{"compound": "FeMnSr2O6", "space_group": "#123", "system": "neutral vacant O site", "method": "r²SCAN+U", "vacancy-induced change in total magnetic moment [μB]": -0.26}
{"compound": "ZnCa2N2", "space_group": "#139", "system": "neutral vacant N site", "method": "r²SCAN+rVV10", "vacancy-induced change in total magnetic moment [μB]": 0.00}
{"compound": "Mn2NaO4", "space_group": "#10", "system": "neutral vacant O site", "method": "r²SCAN+U", "vacancy-induced change in total magnetic moment [μB]": 2}
{"compound": "calcite-type AlBO3", "space_group": "R-3c", "system": "neutral B vacancy", "method": "r2SCAN", "vacancy-induced change in total magnetic moment [μB]": 3}